DFT-PBEsol predicts that ordered SrRu₂GeAs₀.₅P₀.₅ (Amm2) has a lowest optical phonon at the zone centre (negative if imaginary) of 108.7 cm⁻¹.